- amorphous Sb54Ge13Te33: r2SCAN+rVV10 (remark: a learned potential made the glass) specific mass 5.94 g cm⁻³
- BiScS (#129): DFT-r2SCAN volumetric mass density 6.684 g cm⁻³, average nearest-neighbor distance 2.638 Å, unit-cell edge length a 4.148 Å, lattice constant c 8.258 Å, ⟨d⟩ from the Bi site to its 4 NNs 2.933 Å